Task: estimate the r²SCAN result for Ca₅YIn₆ (Immm).
Answer: cell volume 670.1 Å³ and number of formula units Z 2

Task: estimate the LDA result for MgS (P4/nmm).
Answer: unit-cell volume 76.08 Å³ and number of formula units Z 2

Q: What does r²SCAN give for Mg3Cd5SbN (P4mm)?
A: The volume of the conventional unit cell is 1150 Å³, the number of atoms in the cell is 60 and the volume per atom is 19.16 Å³.

Task: estimate the PBEsol result for LaBiGa₂S₆ (P4/mmm).
Answer: unit cell volume 206.0 Å³ and number of formula units Z 1

Q: What does HSE06 give for Sr₂NiCuSb₂ (P-6m2)?
A: The unit cell volume (Z = 1) is 155.0 Å³ and the volume per atom is 25.84 Å³.

Q: What does LDA give for Ta2ReRh (Fm-3m)?
A: The unit cell volume (Z = 4) is 248.3 Å³.

Q: What does vdW-DF give for In₂Ga₂SSe₃ (P3m1)?
A: The unit cell volume (8 atoms) is 242.2 Å³.

Task: estimate the PBE+D3 result for CsRb₃Ga₄S₈ (C2).
Answer: cell volume V 964.2 Å³ and number of formula units Z 2

Q: What does PET-OMat-S (machine-learned potential) give for Co₄NiSi₁₀ (I4/m)?
A: The unit cell volume is 384.9 Å³, the number of formula units Z is 2 and the volume per atom is 12.83 Å³.

Q: What does AM05 give for Pd2CuSn (Fm-3m)?
A: The unit cell volume (16 atoms) is 242.2 Å³ and the volume per atom is 15.14 Å³.

Task: estimate the PBEsol result for PtTl2F6 (P-3m1).
Answer: unit-cell volume (9 atoms) 144.6 Å³

Q: What does rigid-ion Morse (force field) give for MnCoFe₄O₈ (F-43m)?
A: The volume of the conventional unit cell (56 atoms) is 590.7 Å³.

Task: estimate the PBE result for LaLuO₃ (R-3c).
Answer: unit cell volume (hexagonal axes) 444.5 Å³ and number of formula units Z 6

Q: What does EAM (force field) give for Ag₃Au₅ (Amm2)?
A: The unit cell volume is 269.7 Å³ and the number of atoms in the cell is 16.

Q: What does r²SCAN give for Rh₅Sn₃ (Pbam)?
A: The unit cell volume (16 atoms) is 255.7 Å³.

Q: What does LDA give for CoPtGeSi (Pmn21)?
A: The cell volume (Z = 2) is 108.9 Å³.

Q: What does r²SCAN+rVV10 give for BaHfSe3 (Pnma)?
A: The unit-cell volume (20 atoms) is 552.6 Å³.

Q: What does MACE-MPA-0 (machine-learned potential) give for ZrCu₂Sn (P6₃/mmc)?
A: The conventional cell volume is 136.4 Å³ and the number of atoms in the cell is 8.

Task: estimate the PBE result for Mo₆LaSe₈ (R-3).
Answer: unit cell volume (hexagonal axes, Z = 3) 960.4 Å³

Task: estimate the PBEsol result for LaMn₂Ir₂As₁₂ (C2/m).
Answer: unit cell volume 611.6 Å³, number of formula units Z 2 and volume per atom 17.99 Å³

Q: What does r²SCAN+rVV10 give for C₁₀H₁₂S₃ (C2/m)?
A: The unit-cell volume (Z = 4) is 1005 Å³ and the volume per atom is 10.05 Å³.

Task: estimate the r²SCAN result for Ca₅Ir₃S₄O₈ (Amm2) (remark: doubtful).
Answer: unit cell volume (40 atoms) 605.4 Å³

Task: estimate the r²SCAN+D4 result for Sb₄As₂Te₃ (R-3m).
Answer: cell volume V (hexagonal axes, Z = 3) 825.9 Å³

Task: estimate the r²SCAN result for Co₂Sc₃B₂N₃ (I4/mmm).
Answer: unit-cell volume 205.0 Å³ and number of atoms in the cell 20

Task: estimate the EAM (force field) result for Au (Fm-3m).
Answer: unit cell volume (4 atoms) 67.42 Å³

Task: estimate the PBE+D3 result for K2Ca(CO3)2 (R-3m).
Answer: unit cell volume (hexagonal axes, 33 atoms) 457.4 Å³

Task: estimate the r²SCAN result for RbScTe2 (P63/mmc).
Answer: cell volume (8 atoms) 275.1 Å³

Q: What does r²SCAN+rVV10 give for NaBe₄As₄ (Cmmm)?
A: The unit cell volume (18 atoms) is 331.6 Å³ and the volume per atom is 18.42 Å³.

Q: What does r²SCAN give for CaErMg₂ (Fm-3m)?
A: The unit-cell volume (16 atoms) is 457.0 Å³.

Q: What does r²SCAN give for HfTiIn₄Al₆ (I-42m)?
A: The unit cell volume is 474.0 Å³ and the number of formula units Z is 2.

Task: estimate the r²SCAN result for Hf₂ZrTaN₄ (I-4m2).
Answer: volume of the conventional unit cell (16 atoms) 183.0 Å³

Q: What does PET-OMAD-S (machine-learned potential) give for AgTlI₂ (I4/mcm)?
A: The unit cell volume is 509.5 Å³ and the number of atoms in the cell is 16.